1. HfZrCN (P4/mmm): SevenNet-0 (machine-learned potential) (remark: without LO-TO splitting) highest zone-center phonon 507 cm-1